Calculated properties

Pm-3m Ca3PN(100) on I4/mmm Sr4P2O(001) | r²SCAN+rVV10 with HSE06 band edges | barrier height for holes going from Ca3PN to Sr4P2O 1.47 eV | barrier height for electrons going from Sr4P2O to Ca3PN 1.19 eV
cubic Rh(111) on top of hexagonal TiB2(0001) | r²SCAN+rVV10 | ideal work of separation 6.27 J m-2 | smallest cross-interface atomic separation 2.36 Å | ΔΦ (Rh relative to TiB2) 0.40 eV